DFT results

Task: estimate the DFT (PBEsol) result for CuPt-ordered InAlP2 (R3m) (remark: without LO-TO splitting).
Answer: highest phonon wavenumber at q = 0 (without LO–TO splitting) 418 1/cm

Q: What does r²SCAN+rVV10 give for LiLaS2 (R-3m)?
A: The density ρ is 2.89 g cm⁻³ and the atomisation energy per atom is 4.95 eV atom⁻¹.

Q: What does PET-OMAD-S (machine-learned potential) give for tetragonal CaWO$_{4}$ (I4$_{1}$/amd, no. 141)?
A: The C$_{44}$ is 20.48 GPa, the Hill-averaged Poisson ratio is 0.342, the polycrystalline longitudinal sound velocity is 4.600 km s⁻¹, the polycrystalline transverse sound velocity is 2.255 km s⁻¹ and the elastic-constant Debye temperature T$_{D}$ is 306.2 K.
Measurements on CaWO4 (I41/a) find a Poisson's ratio of 0.29. Measurements on CaWO4 (tetragonal, I41/a) find a longitudinal speed of sound of 4.553 km/s (295 K, Hill average of measured adiabatic single-crystal elastic constants), a transverse speed of sound of 2.465 km/s (295 K, Hill average of measured adiabatic single-crystal elastic constants) and a Debye temperature of 348.1 K (295 K, from elastic constants, Hill average of single-crystal elastic constants).

Task: estimate the SevenNet-l3i5 (machine-learned potential) result for pyrite IrO$_{2}$.
Answer: polycrystalline longitudinal sound velocity 5.902 km s⁻¹, polycrystalline transverse sound velocity 2.912 km s⁻¹ and elastic-constant Debye temperature T$_{D}$ 451.5 K

Q: What does r²SCAN+U give for orthorhombic NaNiO$_{2}$ (Imma, no. 74)?
A: The density ρ is 4.87 g cm⁻³, the E$_{compound}$ − E$_{competing}$ phases is 57 meV atom⁻¹ and the DOS at the Fermi level is 0.39 per eV per atom.
As measured, NaNiO2 (monoclinic low-temperature form, C2/m) has a density of 4.72 g/cm³.

Q: What does the free ion's multiplets give for Li3NdBi2 (P-3m1)?
A: The effective paramagnetic moment μ$_{eff}$ of the isolated f-electron ion at 300 K is 3.7 Bohr magnetons.

Task: estimate the DFT (PBEsol) result for hexagonal LiZnGe (P6$_{3}$mc, no. 186).
Answer: ρ$_{0λ}$ along c 6.350 10⁻¹⁶ Ω m²

Q: What does the Bethe-Salpeter equation (on r²SCAN's bands) give for orthorhombic P$_{2}$S (C222$_{1}$, no. 20)?
A: The lowest singlet exciton binding energy from the Bethe–Salpeter equation is 0.505 eV, the E(first bright exciton) − E(S$_{1}$) is 16 meV, the energy of the first non-dark singlet exciton relative to the lowest singlet is 0.000 meV, the total oscillator strength f$_{tot}$ of the first bright exciton is 0.16 per nm³ and the energy of the lowest singlet exciton relative to the lowest triplet is 256.2 meV.

Q: What does DFT (PBEsol) give for rhombohedral Mg$_{2}$Ni$_{5}$In$_{3}$ (R-3m, no. 166)?
A: The density ρ is 7.96 g cm⁻³ and the DOS at the Fermi level is 0.55 per eV per atom.

Q: What does r²SCAN+rVV10 give for defect chalcopyrite HgGa$_{2}$Te$_{4}$ (I-4, no. 82)?
A: The frequency of the softest optical mode at the Brillouin-zone center is 42 1/cm and the highest Γ-point phonon frequency including LO–TO splitting is 225 1/cm.

Task: estimate the DFT-LDA result for a sheet of PbSnO2 (P4/nmm) (4 layers).
Answer: valence band maximum below the vacuum level 5.01 eV

Task: estimate the PBEsol+U+V (U and V by linear response) result for Mg2MnSbN (P4/mmm) (element: Mn).
Answer: largest magnetic moment on any atom calculated with PBEsol+U+V 4.00 Bohr magnetons